r2SCAN gives MgTiNi4 (F-43m) a ΔE_hull of 71 meV/atom, an E_coh of 4.46 eV per atom, a DOS(E_F) of 0.57 per eV per atom, a Sommerfeld constant without mass enhancement of 8.10 mJ/(mol K²) and a calculated density of 6.87 g/cm³. PBEsol+DMFT gives Hf4NbN4 (I4/m) a Sommerfeld constant of 7.137 mJ/(mol K²). r2SCAN predicts that La2NiPdC (P4/mmm) has a ΔE_hull of 37 meV/atom, an E_coh of 5.34 eV per atom, a DOS(E_F) of 0.44 per eV per atom, a Sommerfeld constant without mass enhancement of 5.15 mJ/(mol K²) and a calculated density of 7.36 g/cm³. PBEsol+DMFT predicts that Gd2CoAl4Si2 (I4/mmm) has a Sommerfeld constant of 5.697 mJ/(mol K²). PBEsol+DMFT gives TaRu (P4/mmm) a Sommerfeld constant of 4.982 mJ/(mol K²). PBEsol+DMFT predicts that TiNi2Si6 (P-3m1) has a Sommerfeld constant of 9.090 mJ/(mol K²). r2SCAN+rVV10 gives Ac2HgO2 (I4/mmm) a ΔE_hull of 0.0 meV/atom, an E_coh of 5.47 eV per atom, a DOS(E_F) of 0.47 per eV per atom, a Sommerfeld constant without mass enhancement of 5.50 mJ/(mol K²), a calculated density of 9.34 g/cm³ and a formation enthalpy with spin-orbit coupling of -2.670 eV per atom. r2SCAN predicts that Cu6In (R-3) has a ΔE_hull of 107 meV/atom, an E_coh of 3.59 eV per atom, a DOS(E_F) of 0.31 per eV per atom, a Sommerfeld constant without mass enhancement of 5.18 mJ/(mol K²) and a calculated density of 9.08 g/cm³. r2SCAN gives ω-Zr (P6/mmm) a constant-pressure heat capacity at 300 K of 24.8 J/(mol K), a specific heat capacity at 300 K of 0.272 J/g·K and an electronic part of the specific heat of 0.6 J/(mol K). In experiments on Zr (α, hcp, P63/mmc), the heat capacity is 25.36 J/(mol K) (293 K). r2SCAN predicts that Ni7ZnP2 (I4/mmm) has a ΔE_hull of 21 meV/atom, an E_coh of 4.47 eV per atom, a DOS(E_F) of 0.50 per eV per atom, a Sommerfeld constant without mass enhancement of 11.8 mJ/(mol K²) and a calculated density of 7.85 g/cm³. r2SCAN+rVV10 predicts that amorphous Si48Al32Y20 oxide (remark: a learned potential made the glass) has a phonon contribution to the entropy at 300 K of 1.84 k_B per atom and a zero-point energy of 92.5 meV/atom. PBEsol+DMFT predicts that NbMoCo8Al2 (P3m1) has a Sommerfeld constant of 68.83 mJ/(mol K²). PBEsol predicts that Sc2Pt2BiSb (P-4m2) has a mean coefficient of linear thermal expansion at T = 300 K of 9.025 ×10⁻⁶ K⁻¹, a Grüneisen parameter at 300 K of 1.750, a constant-pressure heat capacity at 300 K of 144.48 J/(mol K) and a S(298.15 K) of 217.80 J/(mol K). r2SCAN+rVV10, harmonic, at constant volume gives WF6 (Pnma) a harmonic heat capacity at 298 K by r2SCAN of 137.2 J/(mol K). r2SCAN predicts that Sr4AgAu2 (Cm) has a ΔE_hull of 30 meV/atom, an E_coh of 2.96 eV per atom, a DOS(E_F) of 0.65 per eV per atom, a Sommerfeld constant without mass enhancement of 10.71 mJ/(mol K²), a calculated density of 5.91 g/cm³ and a formation enthalpy with spin-orbit coupling of -0.550 eV per atom. r2SCAN predicts that trirutile-type magnesium tantalate (MgTa2O6) has a vib. entropy (50 K) of 13.5 J/(mol K), a vib. entropy (100 K) of 41.4 J/(mol K), a vib. entropy (200 K) of 107.1 J/(mol K), a vib. entropy (298 K) of 166.5 J/(mol K), a vib. entropy (600 K) of 298.8 J/(mol K) and a vib. entropy (1000 K) of 407.7 J/(mol K).